Simulation summary

VB3 in Amm2; DFT-r2SCAN; unit cell volume: 239.0 Å³; number of formula units Z: 8
CdMnTe2 in I-42d; DFT-PBEsol (remark: not the ground state); cell volume: 514.7 Å³; number of formula units Z: 4; volume per atom: 32.17 Å³